SrLi3 [Pm-3m] was studied in WC (remark: doubtful: it includes the strain energy of another functional's geometry), where its ΔE_mix vs. Fm3̄m Sr and Fm3̄m Li equals 105.7 meV/atom.